{"compound": "Bi2CoTm6", "space_group": "P-62m", "method": "r2SCAN+rVV10", "total DOS at the Fermi energy [per eV per atom]": 0.47, "bare Sommerfeld coefficient [mJ/(mol K²)]": 9.90, "density ρ [g/cc]": 10.6, "total mag. moment w/o 4f contribution [μB per formula unit]": 3.14, "DFT+SOC formation energy [eV/atom]": -0.540}
{"compound": "amorphous Zr66Ta34", "method": "r2SCAN", "remark": "a learned potential made the glass; some cells are partly ordered", "D(E_F) [per eV per atom]": 1.1, "bare electronic specific heat coefficient [×10⁻⁴ k_B/K per atom]": 3.1}
{"compound": "Ni55Si14N31 glass (at.%)", "method": "r2SCAN", "remark": "a learned potential made the glass", "D(E_F) [per eV per atom]": 0.52, "bare electronic specific heat coefficient [×10⁻⁴ k_B/K per atom]": 1.4}
{"compound": "glassy Zr61Y39 (at.%)", "method": "r2SCAN", "remark": "a learned potential made the glass; some cells are partly ordered", "D(E_F) [per eV per atom]": 1.2, "bare electronic specific heat coefficient [×10⁻⁴ k_B/K per atom]": 3.4}
{"compound": "glassy Ni55Hf25Zr20 (at.%)", "method": "r2SCAN", "remark": "a learned potential made the glass", "D(E_F) [per eV per atom]": 0.75, "bare electronic specific heat coefficient [×10⁻⁴ k_B/K per atom]": 2.2}
{"compound": "glassy Ti39Zr32W29 (at.%)", "method": "r2SCAN", "remark": "a learned potential made the glass; some cells are partly ordered", "D(E_F) [per eV per atom]": 1.1, "bare electronic specific heat coefficient [×10⁻⁴ k_B/K per atom]": 3.0}
{"compound": "glassy Mo59Ta29Ni12 (at.%)", "method": "r2SCAN", "remark": "a learned potential made the glass; some cells are partly ordered", "D(E_F) [per eV per atom]": 0.84, "bare electronic specific heat coefficient [×10⁻⁴ k_B/K per atom]": 2.4}
{"compound": "amorphous W50N30Si20", "method": "r2SCAN", "remark": "a learned potential made the glass", "D(E_F) [per eV per atom]": 0.37, "bare electronic specific heat coefficient [×10⁻⁴ k_B/K per atom]": 1.06}
{"compound": "TlCdSm", "space_group": "P63/mmc", "method": "r2SCAN", "remark": "4f levels left out", "total DOS at the Fermi energy [per eV per atom]": 0.53, "bare Sommerfeld coefficient [mJ/(mol K²)]": 3.75, "density ρ [g/cc]": 9.93, "total mag. moment w/o 4f contribution [μB per formula unit]": 0.00, "DOS at E_F with SOC [per eV per atom]": 0.52}
{"compound": "glassy Ti30Cu20Ni20Nb15Zr15 (at.%)", "method": "r2SCAN", "remark": "a learned potential made the glass", "D(E_F) [per eV per atom]": 0.93, "bare electronic specific heat coefficient [×10⁻⁴ k_B/K per atom]": 2.6}
{"compound": "glassy Zr50Cu50", "method": "r2SCAN", "remark": "a learned potential made the glass", "D(E_F) [per eV per atom]": 0.81, "bare electronic specific heat coefficient [×10⁻⁴ k_B/K per atom]": 2.3}
{"compound": "glassy Cu75Zr25", "method": "r2SCAN", "remark": "a learned potential made the glass; some cells are partly ordered", "D(E_F) [per eV per atom]": 0.55, "bare electronic specific heat coefficient [×10⁻⁴ k_B/K per atom]": 1.6}
{"compound": "glassy W64B36 (at.%)", "method": "r2SCAN", "remark": "a learned potential made the glass", "D(E_F) [per eV per atom]": 0.41, "bare electronic specific heat coefficient [×10⁻⁴ k_B/K per atom]": 1.18}
{"compound": "amorphous Zr65W14Cu12Si9", "method": "r2SCAN", "remark": "a learned potential made the glass", "D(E_F) [per eV per atom]": 0.89, "bare electronic specific heat coefficient [×10⁻⁴ k_B/K per atom]": 2.5}
{"compound": "FeHo6Sb2", "space_group": "P-62m", "method": "r2SCAN+rVV10", "total DOS at the Fermi energy [per eV per atom]": 0.79, "bare Sommerfeld coefficient [mJ/(mol K²)]": 16.74, "density ρ [g/cc]": 9.10, "total mag. moment w/o 4f contribution [μB per formula unit]": 0.12, "DFT+SOC formation energy [eV/atom]": -0.649, "observed": "density = 9.019 g/cm³ (Fe2P type, X-ray density, powder XRD Rietveld)"}
{"compound": "amorphous Mo72Ti16Si12", "method": "r2SCAN", "remark": "a learned potential made the glass", "D(E_F) [per eV per atom]": 0.78, "bare electronic specific heat coefficient [×10⁻⁴ k_B/K per atom]": 2.2}
{"compound": "Sm5Ge3C", "space_group": "P63/mcm", "method": "r2SCAN", "total DOS at the Fermi energy [per eV per atom]": 0.86, "bare Sommerfeld coefficient [mJ/(mol K²)]": 18.18, "density ρ [g/cc]": 7.47}
{"compound": "AgNiPdO4", "space_group": "Imma", "method": "r2SCAN+U", "total DOS at the Fermi energy [per eV per atom]": 0.16, "bare Sommerfeld coefficient [mJ/(mol K²)]": 2.59, "density ρ [g/cc]": 6.86}
{"compound": "amorphous Mo68Ta26Si6", "method": "r2SCAN", "remark": "a learned potential made the glass; some cells are partly ordered", "D(E_F) [per eV per atom]": 0.78, "bare electronic specific heat coefficient [×10⁻⁴ k_B/K per atom]": 2.2}
{"compound": "glassy Ca70Ti20La10", "method": "r2SCAN", "remark": "a learned potential made the glass; the alloy has partly unmixed; some cells are partly ordered", "D(E_F) [per eV per atom]": 1.3, "bare electronic specific heat coefficient [×10⁻⁴ k_B/K per atom]": 3.6}
{"compound": "amorphous Ta39Ti29B24Nb8", "method": "r2SCAN", "remark": "a learned potential made the glass", "D(E_F) [per eV per atom]": 0.73, "bare electronic specific heat coefficient [×10⁻⁴ k_B/K per atom]": 2.0}
{"compound": "Zr62N38 glass (at.%)", "method": "r2SCAN", "remark": "a learned potential made the glass; some cells are partly ordered", "D(E_F) [per eV per atom]": 0.49, "bare electronic specific heat coefficient [×10⁻⁴ k_B/K per atom]": 1.4}
{"compound": "Ra2AmMoO6", "space_group": "Fmmm", "method": "r2SCAN+U", "total DOS at the Fermi energy [per eV per atom]": 0.03, "bare Sommerfeld coefficient [mJ/(mol K²)]": 0.6, "density ρ [g/cc]": 9.27, "DFT+SOC formation energy [eV/atom]": -2.859, "DOS at E_F with SOC [per eV per atom]": 0.06}
{"compound": "amorphous Ni50W33B17", "method": "r2SCAN", "remark": "a learned potential made the glass", "D(E_F) [per eV per atom]": 0.67, "bare electronic specific heat coefficient [×10⁻⁴ k_B/K per atom]": 1.9}
{"compound": "RhCoSr2O6", "space_group": "C2/m", "method": "r2SCAN+U", "total DOS at the Fermi energy [per eV per atom]": 0.23, "bare Sommerfeld coefficient [mJ/(mol K²)]": 5.4, "density ρ [g/cc]": 6.03}
{"compound": "amorphous Ca70Zr30", "method": "r2SCAN", "remark": "a learned potential made the glass; the alloy has partly unmixed", "D(E_F) [per eV per atom]": 1.2, "bare electronic specific heat coefficient [×10⁻⁴ k_B/K per atom]": 3.4}
{"compound": "amorphous Zr67W21Si12", "method": "r2SCAN", "remark": "a learned potential made the glass", "D(E_F) [per eV per atom]": 0.92, "bare electronic specific heat coefficient [×10⁻⁴ k_B/K per atom]": 2.6}
{"compound": "Tb5Tl3", "space_group": "I4/mcm", "method": "r2SCAN", "total DOS at the Fermi energy [per eV per atom]": 0.50, "bare Sommerfeld coefficient [mJ/(mol K²)]": 9.44, "density ρ [g/cc]": 10.24, "total mag. moment w/o 4f contribution [μB per formula unit]": 1.11, "DFT+SOC formation energy [eV/atom]": -0.499}
{"compound": "glassy Ta69Ti21Zr10 (at.%)", "method": "r2SCAN", "remark": "a learned potential made the glass; some cells are partly ordered", "D(E_F) [per eV per atom]": 0.99, "bare electronic specific heat coefficient [×10⁻⁴ k_B/K per atom]": 2.8}
{"compound": "Ni50B40W10 glass", "method": "r2SCAN", "remark": "a learned potential made the glass", "D(E_F) [per eV per atom]": 0.46, "bare electronic specific heat coefficient [×10⁻⁴ k_B/K per atom]": 1.3}
{"compound": "glassy W80Cu15P5 (at.%)", "method": "r2SCAN", "remark": "a learned potential made the glass", "D(E_F) [per eV per atom]": 0.61, "bare electronic specific heat coefficient [×10⁻⁴ k_B/K per atom]": 1.7}
{"compound": "glassy Ni50W22B28 (at.%)", "method": "r2SCAN", "remark": "a learned potential made the glass", "D(E_F) [per eV per atom]": 0.58, "bare electronic specific heat coefficient [×10⁻⁴ k_B/K per atom]": 1.7}